Calculated properties

According to DD-RSH-CAM, Li on Sr's site in brownmillerite Sr2In2O5 in Ima2 (remark: further charges may be stable) has a (0/-1) thermodynamic transition level above the valence band edge of 0.91 eV and a (0/-1) thermodynamic transition level below the conduction band edge of 2.65 eV.
At the PET-OMat-S (machine-learned potential) level, CuFeCl3Br in P1, triclinic shows a B0 of 6 GPa.
At the r2SCAN level, BiAuO2 in P2_1/m, monoclinic shows a ⟨q_Bader⟩(Bi) of 1.92 e, a ⟨q_Bader⟩(Au) of 0.37 e and a ⟨q_Bader⟩(O) of -1.15 e.
At the r2SCAN level, Cd5OTe4 in I-4m2 shows an electron band mass of 0.08 m0.
At the r2SCAN+U level, Ba2NpO5 in C2/c, monoclinic shows a Np–O nearest-neighbor distance of 1.98 Å and a Ba–O nearest-neighbor distance of 2.62 Å.
According to r2SCAN+rVV10, GaSn2Bi in P4/mmm, tetragonal has a DOS(EF) of 0.42 per eV per atom.
According to r2SCAN, YZr2Zn6 in P6/mmm, hexagonal has a Vzz at the Y nucleus of -2.99 ×10²¹ V/m², an Y quadrupolar asymmetry parameter ηQ of 0.00, a Vzz at the Zr nucleus of -10.9 ×10²¹ V/m², a Zr quadrupolar asymmetry parameter ηQ of 0.00, a Zr NQCC (absolute value) of 46.5 MHz and a maximum zirconium nuclear quadrupole resonance (NQR) frequency of 14.0 MHz.
At the r2SCAN level, MnAlB in C2/m, monoclinic shows a shear modulus G of 133 GPa, a Young's modulus E of 305 GPa, a Poisson's ratio (μ) of 0.15, a calculated density of 4.93 g/cm³, a bulk modulus B of 142 GPa and an AU of 0.46.